First-principles data

formula	space group	theory	product of resistivity and electron mean free path along the least favourable axis [×10⁻¹⁶ Ω m²]
Zn$_3$IrRh$_2$Y$_3$	P-62m, #189	r²SCAN	19.5
AlMn$_5$	C2/m, #12	r²SCAN	29.7